Calculated properties

compound; space group; functional; remark; result
OsCoU2; C2; r2SCAN meta-GGA; -; "volume of the conventional unit cell 268.6 Å³; number of atoms in the cell 16; volume per atom 16.79 Å³"
AlHf2Sc2; Cmcm; r2SCAN meta-GGA; -; "volume of the conventional unit cell 428.2 Å³; number of atoms in the cell 20; volume per atom 21.41 Å³"
GaNi2Ta2; P4/mbm; DFT (PBE); -; "volume of the conventional unit cell 146.3 Å³; number of formula units Z 2; volume per atom 14.63 Å³"
LiFeIn2O5; P3m1; r2SCAN+U; -; "volume of the conventional unit cell (Z = 1) 103.4 Å³; volume per atom 11.49 Å³"
AlBiTeO6; P312; r2SCAN meta-GGA; -; volume of the conventional unit cell (Z = 1) 112.0 Å³
cubic perovskite TiSnO3; -; TPSS; -; "volume of the conventional unit cell 60.51 Å³; number of atoms in the cell 5"
MnBa2P2O8; C2/m; HSE06 hybrid DFT; -; volume of the conventional unit cell (Z = 2) 430.5 Å³
AlSrO3; Pm-3m; revTPSS; -; "volume of the conventional unit cell 55.23 Å³; number of atoms in the cell 5; volume per atom 11.05 Å³"
cubic spinel zinc indate; -; SevenNet-l3i5 (machine-learned potential); -; "volume of the conventional unit cell 743.9 Å³; number of atoms in the cell 56; volume per atom 13.28 Å³"
PtRuMn2P2; Pmn21; DFT (PBEsol); -; volume of the conventional unit cell (Z = 2) 156.8 Å³
YLi2NaP2; P-3m1; mBEEF; -; volume of the conventional unit cell (6 atoms) 104.1 Å³
CuPt3Y2; R-3m; r2SCAN meta-GGA; -; volume of the conventional unit cell (hexagonal axes, 18 atoms) 324.6 Å³
C18H16O3; P21; r2SCAN+rVV10; -; "volume of the conventional unit cell (Z = 2) 661.6 Å³; volume per atom 8.940 Å³"
AuTlThSeS2; Cmcm; DFT (PBEsol); -; volume of the conventional unit cell (Z = 4) 616.1 Å³
ReWCo2O8; P2; SevenNet-l3i5 (machine-learned potential); -; volume of the conventional unit cell (12 atoms) 136.7 Å³
thallium hexafluorosilicate; Fm-3m; r2SCAN meta-GGA; -; "volume of the conventional unit cell 601.6 Å³; number of formula units Z 4"
Y4SiGe3; Cm; GAM; -; "volume of the conventional unit cell 355.2 Å³; number of formula units Z 2"
ScSbO4; Cmmm; r2SCAN meta-GGA; -; volume of the conventional unit cell (Z = 2) 142.2 Å³
CdFe6Ge6; P6/mmm; r2SCAN meta-GGA; -; volume of the conventional unit cell (Z = 1) 184.0 Å³
2H AlCu3 martensite; -; EAM (force field); -; volume of the conventional unit cell (8 atoms) 93.57 Å³
InVHfC; P-3m1; DFT (PBEsol); -; "volume of the conventional unit cell 121.5 Å³; number of atoms in the cell 8"
Al6FeCr4; Immm; DFT (PBEsol); not the ground state; volume of the conventional unit cell (22 atoms) 305.2 Å³
gold; -; r2SCAN meta-GGA; -; volume of the conventional unit cell (4 atoms) 70.15 Å³
CuPbCs2F6; I4/mmm; r2SCAN+U; -; volume of the conventional unit cell (20 atoms) 365.8 Å³